Ba₂N₃V (Cmce, no. 64), silicon substituting for nitrogen (Si_{N}), Wyck. 8f, x/a = 0, y/b = 0.1, z/c = 0.37 / r2SCAN with HSE06 band edges / zero phonon line (hole capture at charge -1) 1.53 eV / relaxation energy (hole capture at charge -1) 0.33 eV / mean phonon energy (hole capture at charge -1) 57 meV / lower bound on the Huang Rhys factor (hole capture at charge -1) 5.8 / emission peak if radiative (hole capture at charge -1) 1.20 eV
O₆SbSr₂Y (P2₁/c, no. 14), lithium substituting for strontium (Li_{Sr}) / r2SCAN with HSE06 band edges / zero phonon line (electron capture at charge 0) 4.69 eV / relaxation energy (electron capture at charge 0) 1.15 eV / mean phonon energy (electron capture at charge 0) 51 meV / lower bound on the Huang Rhys factor (electron capture at charge 0) 22.4 / classical barrier to nonradiative capture (electron capture at charge 0) 2.73 eV / emission peak if radiative (electron capture at charge 0) 3.54 eV
K₄O₄Sn (P1̄, no. 2), interstitial oxygen (Oᵢ) / r2SCAN with HSE06 band edges / zero phonon line (hole capture at charge -1) 2.29 eV / relaxation energy (hole capture at charge -1) 1.82 eV
AlO₄V (P1̄, no. 2), interstitial hydrogen (Hᵢ) / r2SCAN with HSE06 band edges / zero phonon line (hole capture at charge 0) 3.26 eV / relaxation energy (hole capture at charge 0) 1.07 eV / mean phonon energy (hole capture at charge 0) 85 meV / lower bound on the Huang Rhys factor (hole capture at charge 0) 12.6 / classical barrier to nonradiative capture (hole capture at charge 0) 1.13 eV / emission peak if radiative (hole capture at charge 0) 2.20 eV
AlAsSeZn (R3m, no. 160), zinc vacancy (V_{Zn}) / r2SCAN with HSE06 band edges (remark: further charges may be stable) / zero phonon line (electron capture at charge -1) 1.12 eV / relaxation energy (electron capture at charge -1) 0.50 eV / mean phonon energy (electron capture at charge -1) 28 meV / lower bound on the Huang Rhys factor (electron capture at charge -1) 17.9 / classical barrier to nonradiative capture (electron capture at charge -1) 0.19 eV / emission peak if radiative (electron capture at charge -1) 0.61 eV
La2Zr2O7 (C2/m), interstitial Zr / r2SCAN with HSE06 band edges (remark: further charges may be stable) / zero phonon line (hole capture at charge +3) 3.16 eV / relaxation energy (hole capture at charge +3) 0.90 eV / mean phonon energy (hole capture at charge +3) 66 meV / lower bound on the Huang Rhys factor (hole capture at charge +3) 13.6 / classical barrier to nonradiative capture (hole capture at charge +3) 1.43 eV / emission peak if radiative (hole capture at charge +3) 2.27 eV
wurtzite AlN (P6₃mc, no. 186), scandium substituting for aluminum (Sc_{Al}) / DD-RSH-CAM / zero phonon line (electron capture at charge +1) 6.06 eV / relaxation energy (electron capture at charge +1) 0.86 eV / mean phonon energy (electron capture at charge +1) 75 meV / lower bound on the Huang Rhys factor (electron capture at charge +1) 11.4 / classical barrier to nonradiative capture (electron capture at charge +1) 7.89 eV / emission peak if radiative (electron capture at charge +1) 5.20 eV
TlCuThSe3 (Cmcm), Cu on Tl's site / r2SCAN+rVV10 with HSE06 band edges / zero phonon line (hole capture at charge -2) 2.00 eV / relaxation energy (hole capture at charge -2) 0.92 eV / emission peak if radiative (hole capture at charge -2) 1.08 eV / emission width at 300 K (hole capture at charge -2) 0.52 eV
Y3CuGeS7 (P63), Mg on Y's site / r2SCAN with HSE06 band edges (remark: further charges may be stable) / zero phonon line (electron capture at charge 0) 2.23 eV / relaxation energy (electron capture at charge 0) 0.34 eV / mean phonon energy (electron capture at charge 0) 27 meV / lower bound on the Huang Rhys factor (electron capture at charge 0) 12.6 / classical barrier to nonradiative capture (electron capture at charge 0) 2.60 eV / emission peak if radiative (electron capture at charge 0) 1.88 eV
BaF₅Ga (P2₁2₁2₁, no. 19), zinc substituting for gallium (Zn_{Ga}) / r2SCAN with HSE06 band edges (remark: further charges may be stable; Its formation energy is below zero at every Fermi level, so either the crystal takes up this defect in bulk, or a competing phase that would limit it isn't listed) / zero phonon line (electron capture at charge 0) 4.92 eV / relaxation energy (electron capture at charge 0) 1.69 eV / mean phonon energy (electron capture at charge 0) 59 meV / lower bound on the Huang Rhys factor (electron capture at charge 0) 28.8 / classical barrier to nonradiative capture (electron capture at charge 0) 1.54 eV / emission peak if radiative (electron capture at charge 0) 3.23 eV
FSTb (P4/nmm, no. 129), sulfur vacancy (V_{S}) / r2SCAN with HSE06 band edges (remark: further charges may be stable) / zero phonon line (hole capture at charge +1) 1.97 eV / relaxation energy (hole capture at charge +1) 0.82 eV / mean phonon energy (hole capture at charge +1) 26 meV / lower bound on the Huang Rhys factor (hole capture at charge +1) 31.4 / classical barrier to nonradiative capture (hole capture at charge +1) 0.41 eV / emission peak if radiative (hole capture at charge +1) 1.15 eV
titanite-type CaGe₂O₅ (C2/c, no. 15), lithium substituting for calcium (Li_{Ca}) / r2SCAN with HSE06 band edges (remark: further charges may be stable) / zero phonon line (electron capture at charge 0) 3.23 eV / relaxation energy (electron capture at charge 0) 1.20 eV / mean phonon energy (electron capture at charge 0) 60 meV / lower bound on the Huang Rhys factor (electron capture at charge 0) 19.8 / classical barrier to nonradiative capture (electron capture at charge 0) 0.86 eV / emission peak if radiative (electron capture at charge 0) 2.03 eV